At the PET-OMAD-S (machine-learned potential) level, ordered GaP0.25As0.75 (P-43m) shows a Vickers hardness (empirical estimate) of 5.864 GPa, a longitudinal speed of sound in a polycrystal of 4.855 km/s, a transverse speed of sound in a polycrystal of 2.776 km/s and an elastic Debye temperature of 327.6 K.